First-principles data

According to r2SCAN meta-GGA, Rb2W3O12Te in P31c has a net magnetic moment per f.u. of 0.00 Bohr magnetons. According to GGA-PBE, indium(I) chloride in Fm-3m has a net magnetic moment per f.u. of 0.00 Bohr magnetons. At the r²SCAN+rVV10 level, SrTe3 in P-421m shows a net magnetic moment per f.u. of 0.00 Bohr magnetons. At the r2SCAN meta-GGA level, PaGe in Fm-3m shows a net magnetic moment per f.u. of 0.00 Bohr magnetons. At the r2SCAN meta-GGA level, NiFeLa2Ge4 in Amm2 shows a net magnetic moment per f.u. of 0.00 Bohr magnetons. According to HISS, Ir2Cr in C2/m has a net magnetic moment per f.u. of 0.00 Bohr magnetons. At the r²SCAN+D4 level, GaZnLuC2 in P3m1 shows a net magnetic moment per f.u. of 0.00 Bohr magnetons. According to GGA-PBE, V2Mn3S8 in P-3m1 has a net magnetic moment per f.u. of 8.2 Bohr magnetons. According to r2SCAN meta-GGA, Ti4TaGe3 in I4/mcm has a net magnetic moment per f.u. of 0.00 Bohr magnetons. At the r²SCAN+U level, AlFeNaF7 in Imma shows a net magnetic moment per f.u. of 0.00 Bohr magnetons. At the r²SCANh level, Sn15Zn16TeO48 in R3 shows a net magnetic moment per f.u. of 0.00 Bohr magnetons. At the HSE06 hybrid DFT level, NpOSe in P4/nmm shows a net magnetic moment per f.u. of 3.00 Bohr magnetons. At the PBE+U level, Pt4Gd3Ge6 in P21/m shows a net magnetic moment per f.u. of 0.00 Bohr magnetons. At the r2SCAN meta-GGA level, Sn4Ga2Mn6Mg in Amm2 shows a net magnetic moment per f.u. of 0.00 Bohr magnetons. According to r²SCAN+rVV10, Ti3NbCd2AlPbC2 in R-3m has a net magnetic moment per f.u. of 0.28 Bohr magnetons. According to HSE06 hybrid DFT, potassium tetratitanate in C2/m has a net magnetic moment per f.u. of 0.00 Bohr magnetons. According to r2SCAN meta-GGA, Pt4Ni3 in R3 has a net magnetic moment per f.u. of 4.17 Bohr magnetons. According to r2SCAN meta-GGA, RhSm in Pm-3m (remark: 4f moments left out) has a net magnetic moment per f.u. of 0.00 Bohr magnetons. According to r²SCAN+rVV10, URbOSe2 in P21/m has a net magnetic moment per f.u. of 0.00 Bohr magnetons. According to HSE06 hybrid DFT, Al2SeO6 in P42/mnm has a net magnetic moment per f.u. of 0.00 Bohr magnetons. At the r²SCAN+U level, Mn3NiMgO8 in R-3m shows a net magnetic moment per f.u. of 7.00 Bohr magnetons. At the r2SCAN meta-GGA level, RhRaF6 in R-3m shows a net magnetic moment per f.u. of 1.00 Bohr magnetons. According to r²SCAN+U, manganese dioxide in I41/amd has a net magnetic moment per f.u. of 0.00 Bohr magnetons. At the optB86b-vdW level, antimony sulfoiodide in Pnma shows a net magnetic moment per f.u. of 0.00 Bohr magnetons. At the r2SCAN meta-GGA level, AlAuNiNb5 in Fmmm shows a net magnetic moment per f.u. of 0.00 Bohr magnetons. At the r2SCAN meta-GGA level, AlFe14Ge in Cmmm shows a net magnetic moment per f.u. of 36.18 Bohr magnetons. According to r²SCAN+rVV10, Y3BiTe2 in Immm has a net magnetic moment per f.u. of 0.00 Bohr magnetons. According to WC, ZnCo in Pm-3m has a net magnetic moment per f.u. of 0.60 Bohr magnetons. At the GGA-PBEsol level, Na3CaS2O8F in Fmm2 shows a net magnetic moment per f.u. of 0.00 Bohr magnetons. At the r2SCAN meta-GGA level, ScFeP in P-62m shows a net magnetic moment per f.u. of 0.5 Bohr magnetons. At the revTPSS level, Ni2PbCl6 in P-31m (remark: another spin order may be lower) shows a net magnetic moment per f.u. of 3.99 Bohr magnetons. According to r²SCAN+rVV10, Au4Ba8AsP3 in Pm-3m has a net magnetic moment per f.u. of 0.00 Bohr magnetons.